DFT results

Q: What does r²SCAN+rVV10 give for C49H26 (#1)?
A: The formation energy is 0.23 eV/atom.